compound, space group, method, result
GaAl4As5, No. 160, DFT-LDA, cell volume (hexagonal axes) 669.1 Å³; number of formula units Z 3
Ba15SrCu32O32, No. 119, HSE06 hybrid DFT, cell volume 2659 Å³; number of formula units Z 2